First-principles data

compound & space group & system & method & DOS near E_F (about ±0.2 eV) [states/eV per atom] & E(ε) − E(0) [meV per atom] & avg. in-plane stress (+ = tension) [GPa] \\
\hline
IrAg7 & Fm-3m & +3% biaxial strain parallel to (001) & HSE06 & 0.309 & 6.585 & 1.806 \\